Computed values

Q: What does r2SCAN+rVV10 give for tantalum(110)/bismuth silicon oxide (110)?
A: The minimum interfacial distance is 2.02 Å and the interface dipole potential step ΔV is 0.498 eV.

Q: What does r2SCAN+rVV10 give for cubic tantalum nitride (100)/lithium niobate (11-20)?
A: The minimum interfacial distance is 1.99 Å.

Task: estimate the r2SCAN+rVV10 result for molybdenum phosphide (10-10)/lead selenide (100).
Answer: minimum interfacial distance 2.45 Å

Q: What does r2SCAN+rVV10 give for tantalum nitride (10-10) (P-62m)/hafnium dihydride (101)?
A: The minimum interfacial distance is 1.93 Å.

Task: estimate the r2SCAN+rVV10 result for nickel germanide (011)/gallium phosphide (110).
Answer: minimum interfacial distance 2.27 Å and interface dipole potential step ΔV -0.09 eV

Q: What does r2SCAN+rVV10 give for Sr2Nb5O9(001)/lanthanum yttrium oxide (100)?
A: The minimum interfacial distance is 2.02 Å and the interface dipole potential step ΔV is 0.35 eV.

Q: What does r2SCAN+rVV10 give for vanadium nitride (100)/CuPN2(101)?
A: The minimum interfacial distance is 1.85 Å and the interface dipole potential step ΔV is -1.44 eV.

Task: estimate the r2SCAN+rVV10 result for lanthanum monosulfide (100)/Ba3Nb2O8(01-12).
Answer: minimum interfacial distance 2.48 Å and interface dipole potential step ΔV 0.851 eV

Q: What does r2SCAN+rVV10 give for P6/mmm NdGa2(0001) on Cmc21 Ag2GeS3(100)?
A: The minimum interfacial distance is 2.65 Å and the interface dipole potential step ΔV is -0.673 eV.

Task: estimate the r2SCAN+rVV10 result for disilicon dinitride oxide (100)/ilmenite-type calcium stannate (0001).
Answer: minimum interfacial distance 2.30 Å

Task: estimate the r2SCAN+rVV10 result for P-3m1 Ta2C(01-11) on P42/mnm SnO2(101).
Answer: minimum interfacial distance 2.00 Å and interface dipole potential step ΔV -1.06 eV

Task: estimate the r2SCAN+rVV10 result for Fd-3m MgSc2S4(100) on P-4m2 Si3Ge(110) [diamond structure (100)], fit 2.
Answer: minimum interfacial distance 2.25 Å and interface dipole potential step ΔV 1.46 eV

Task: estimate the r2SCAN+rVV10 result for YNi2(110)/copper zinc germanium selenide (101).
Answer: minimum interfacial distance 2.29 Å and interface dipole potential step ΔV -0.88 eV

Task: estimate the r2SCAN+rVV10 result for HfW2(100)/cubic boron nitride (110).
Answer: minimum interfacial distance 2.06 Å and interface dipole potential step ΔV -1.28 eV

Task: estimate the r2SCAN+rVV10 result for platinum monogermanide (001)/rhombohedral copper aluminum oxide (01-12).
Answer: minimum interfacial distance 2.51 Å and interface dipole potential step ΔV 0.52 eV

Q: What does r2SCAN+rVV10 give for HfRu(110)/MgMoN2(0001)?
A: The minimum interfacial distance is 2.78 Å and the interface dipole potential step ΔV is 0.98 eV.

Task: estimate the r2SCAN+rVV10 result for I4/mmm VNi3(101) on I-42d CaGeN2(110).
Answer: minimum interfacial distance 1.77 Å and interface dipole potential step ΔV 1.16 eV

Q: What does r2SCAN+rVV10 give for zirconium(0001)/indium germanate (110)?
A: The minimum interfacial distance is 2.08 Å and the interface dipole potential step ΔV is -0.337 eV.

Q: What does r2SCAN+rVV10 give for thorium monotelluride (110)/indium oxyfluoride (100)?
A: The minimum interfacial distance is 2.03 Å and the interface dipole potential step ΔV is -2.96 eV.

Task: estimate the r2SCAN+rVV10 result for Ir2Si(010)/sodium magnesium fluoride (001).
Answer: minimum interfacial distance 1.83 Å and interface dipole potential step ΔV 0.97 eV

Q: What does r2SCAN+rVV10 give for cobalt distannide (110)/BaMg2As2(0001)?
A: The minimum interfacial distance is 2.56 Å and the interface dipole potential step ΔV is 0.91 eV.

Q: What does r2SCAN+rVV10 give for ruthenium dioxide (110)/zirconium diselenide (0001)?
A: The minimum interfacial distance is 2.85 Å and the interface dipole potential step ΔV is 0.15 eV.

Task: estimate the r2SCAN+rVV10 result for copper(110)/AlGaN2(100) [wurtzite (11-20)], lattice match 3.
Answer: minimum interfacial distance 1.98 Å and interface dipole potential step ΔV -0.132 eV

Task: estimate the r2SCAN+rVV10 result for AgScO2(01-12)/boron phosphide (100).
Answer: minimum interfacial distance 1.38 Å and interface dipole potential step ΔV -1.60 eV

Q: What does r2SCAN+rVV10 give for Pt2Ge(10-11)/tantalum arsenide (001)?
A: The minimum interfacial distance is 2.58 Å and the contact potential difference Φ(Pt2Ge) − Φ(TaAs) is 0.84 eV.

Q: What does r2SCAN+rVV10 give for Fm-3m LaS(100) on P63/m Si3N4(10-10)?
A: The minimum interfacial distance is 2.29 Å and the interface dipole potential step ΔV is -2.93 eV.

Q: What does r2SCAN+rVV10 give for gadolinium antimonide (100)/OsAl2(001)?
A: The minimum interfacial distance is 3.08 Å and the interface dipole potential step ΔV is 0.86 eV.

Q: What does r2SCAN+rVV10 give for tantalum digermanide (10-10)/niobium phosphide (001)?
A: The minimum interfacial distance is 2.54 Å.

Task: estimate the r2SCAN+rVV10 result for Fm-3m Au(111) on I4/mmm Ba4Sb2O(001).
Answer: minimum interfacial distance 2.78 Å and interface dipole potential step ΔV 2.34 eV

Task: estimate the r2SCAN+rVV10 result for gold(110)/potassium bismuth sulfide (10-14), lattice match 2.
Answer: minimum interfacial distance 2.53 Å and interface dipole potential step ΔV 1.50 eV

Q: What does r2SCAN+rVV10 give for P63/mmc Nb4AlC3(0001) on R-3c RhF3(01-12)?
A: The minimum interfacial distance is 1.79 Å and the interface dipole potential step ΔV is -3.66 eV.

Task: estimate the r2SCAN+rVV10 result for PtIn2(111)/aluminum nitride (10-10).
Answer: minimum interfacial distance 2.18 Å and interface dipole potential step ΔV 0.152 eV